First-principles data

* In7GaSe8 [R3m]: HSE06 with spin-orbit coupling, on the junction's k-mesh theoretical E_g of the junction material (with SOC) 1.25 eV